r²SCAN+rVV10 gives a film of palladium diantimonide (111) [Pa$\bar{3}$] on Pt$_2$B (0001) [P6$_3$/mmc] a shortest distance across the interface of 2.70 Å and a contact potential across the interface of -0.90 eV.
r²SCAN+rVV10 gives I4122 CdAs2(100) on Pn-3m SiC2N4(111) a shortest distance across the interface of 2.13 Å.
r²SCAN+rVV10 predicts that a film of ZrW$_2$ (111) [Fd$\bar{3}$m] on neodymium aluminate (0001) [R$\bar{3}$c], fit 3 has a shortest distance across the interface of 2.08 Å and a dipole potential step across the interface of 0.0739 eV.
r²SCAN+rVV10 predicts that a film of niobium arsenide (001) [I4$_1$md] on tellurium dioxide (100) [P4$_1$2$_1$2] has a shortest distance across the interface of 1.90 Å.
r²SCAN+rVV10 predicts that Pm-3m YbPd(111) on R-3c Al2O3(0001) has a shortest distance across the interface of 2.40 Å and a dipole potential step across the interface of -0.48 eV.
r²SCAN+rVV10 predicts that a film of titanium disilicide (001) [Cmcm] on copper aluminum oxide (10$\bar{1}$0) [P6$_3$/mmc] has a shortest distance across the interface of 1.76 Å and a dipole potential step across the interface of 0.93 eV.
r²SCAN+rVV10 predicts that a film of copper (100) [Fm$\bar{3}$m] on magnesium metagermanate (110) [C2/c], fit 2 has a shortest distance across the interface of 1.99 Å and a dipole potential step across the interface of 0.344 eV.
r²SCAN+rVV10 predicts that a film of NbRu (101) [P4/mmm] on silicon (110) [Fd$\bar{3}$m] has a shortest distance across the interface of 2.45 Å and a dipole potential step across the interface of -0.43 eV.
r²SCAN+rVV10 gives a film of rhenium (0001) [P6$_3$/mmc] on zirconia (111) [Fm$\bar{3}$m] a shortest distance across the interface of 2.22 Å and a dipole potential step across the interface of 0.963 eV.
r²SCAN+rVV10 predicts that a film of gallium nitride (110) [F$\bar{4}$3m] on silica (101) [I$\bar{4}$2d] has a shortest distance across the interface of 1.70 Å.
r²SCAN+rVV10 gives a film of ruthenium aluminide (110) [Pm$\bar{3}$m] on hafnium oxide (110) [Pca2$_1$] a shortest distance across the interface of 2.00 Å and a dipole potential step across the interface of 1.19 eV.
r²SCAN+rVV10 gives a film of V$_3$Sn (100) [Pm$\bar{3}$n] on antimony trisulfide (100) [Pnma] a shortest distance across the interface of 2.25 Å and a dipole potential step across the interface of -0.98 eV.
r²SCAN+rVV10 predicts that F-43m CdSe(110) on P3221 SiO2(10-10), fit 3 has a shortest distance across the interface of 2.10 Å.
r²SCAN+rVV10 gives a film of nickel (100) [Fm$\bar{3}$m] on tristrontium silicate (100) [P4/ncc] a shortest distance across the interface of 1.99 Å and a dipole potential step across the interface of 2.90 eV.
r²SCAN+rVV10 predicts that a film of TaIr$_3$ (110) [Pm$\bar{3}$m] on boron nitride (0001) [P6$_3$/mmc] has a shortest distance across the interface of 2.33 Å and a dipole potential step across the interface of 1.27 eV.
r²SCAN+rVV10 predicts that a film of cadmium tin arsenide (100) [I$\bar{4}$2d] on cobalt chromite (100) [Fd$\bar{3}$m] has a shortest distance across the interface of 2.09 Å and a dipole potential step across the interface of -0.581 eV.